formula	space group	method	cell volume V [Å³]	number of formula units Z
CaCu₂GeTe₄	Aem2, #39	DFT (PBEsol)	890.1	4